- monoclinic SrNb2O11P2 [Cm, no. 8]: r2SCAN unit cell volume (Z = 2) 442.9 Å³